Calculated properties

r2SCAN run on VCrNaO₆ (P3, no. 143) finished: formation energy = -2.1 eV/atom
r2SCAN run on GaAgCs₂F₆ (R3̄m, no. 166) finished: formation energy = -2.7 eV/atom